DFT (r2SCAN) run on monoclinic intermetallic Ti3Pd4Al2 (C2/m) finished: unit cell volume = 273.1 Å³, number of atoms in the cell = 18
DFT (r2SCAN) run on cubic scandium nickel phosphide ScNiP (F-43m) finished: unit cell volume (Z = 4) = 180.4 Å³
DFT (r2SCAN) run on orthorhombic Ge1 Si3 W2 (Amm2) finished: unit cell volume (12 atoms) = 169.2 Å³
DFT (PBEsol) run on tetragonal lead titanium niobium oxide PbTi2NbO6 (P4/mmm) finished: unit cell volume (Z = 1) = 114.0 Å³
hybrid DFT (HSE06) run on monoclinic barium tungsten oxide Ba7W4O19 (C2/m) finished: unit cell volume = 892.2 Å³, number of formula units Z = 2
OFR2 run on hexagonal intermetallic Mn5Fe (P-62m) finished: unit cell volume = 61.38 Å³, number of atoms in the cell = 6, volume per atom = 10.23 Å³
DFT (r2SCAN) run on SrPbCdO2Br2 (Cm) finished: unit cell volume (14 atoms) = 325.4 Å³, volume per atom = 23.24 Å³
DFT-LDA run on CsCuCl2 (P4/nmm) finished: unit cell volume (8 atoms) = 197.7 Å³, volume per atom = 24.72 Å³
DFT (PBE) run on orthorhombic intermetallic SrTh2Pt3 (Cmcm) finished: unit cell volume = 615.4 Å³, number of formula units Z = 4, volume per atom = 25.64 Å³
r2SCAN+rVV10 run on triclinic Br6 Pt1 S2 (P-1) finished: unit cell volume = 503.6 Å³, number of atoms in the cell = 18, volume per atom = 27.98 Å³
r2SCAN+rVV10 run on orthorhombic rubidium telluride Rb2Te3 (Pnma) finished: unit cell volume (Z = 4) = 803.0 Å³
MACE-MPA-0 (machine-learned potential) run on orthorhombic lead hafnium selenide PbHfSe3 (Amm2) finished: unit cell volume (Z = 2) = 291.5 Å³
SG4 run on Ga2SbSe (C2/m) finished: unit cell volume = 170.3 Å³, number of atoms in the cell = 8
vdW-DF-cx run on orthorhombic cesium potassium telluride CsKTe3 (Cmc2_1) finished: unit cell volume = 812.5 Å³, number of formula units Z = 4
MACE-MPA-0 (machine-learned potential) run on tetragonal calcium hafnium chromium oxide Ca3HfCrO7 (I4mm) finished: unit cell volume = 313.9 Å³, number of formula units Z = 2, volume per atom = 13.08 Å³
r2SCAN+U run on trigonal nickel platinum chromium oxide NiPtCrO6 (P-31c) finished: unit cell volume (Z = 2) = 181.8 Å³, volume per atom = 10.10 Å³
DFT (PBEsol) run on rhombohedral intermetallic TiNbRu4Al2 (R-3m) finished: unit cell volume (hexagonal axes) = 336.5 Å³, number of formula units Z = 3, volume per atom = 14.02 Å³
DFT-LDA run on tetragonal Ge1 Hf1 Se1 (P4/nmm) finished: unit cell volume (6 atoms) = 107.1 Å³
MACE-MPA-0 (machine-learned potential) run on coesite (SiO2) (C2/c) finished: unit cell volume = 570.4 Å³, number of formula units Z = 16
DFT (r2SCAN) run on AgHgSI (Pmc21) finished: unit cell volume = 241.6 Å³, number of atoms in the cell = 8
DFT (PBEsol) run on trigonal C6 Ga3 In1 Sb1 Zr10 (P3m1) finished: unit cell volume (Z = 1) = 347.6 Å³, volume per atom = 16.55 Å³
r2SCAN+rVV10 run on Cs3KBr4 (Cmmm) finished: unit cell volume (16 atoms) = 705.8 Å³
AM05 run on S (Pm-3m) finished: unit cell volume (1 atom) = 16.38 Å³
PET-OMat-S (machine-learned potential) run on orthorhombic manganese iron cobalt phosphide MnFe2Co3P3 (Amm2) finished: unit cell volume (18 atoms) = 198.6 Å³, volume per atom = 11.03 Å³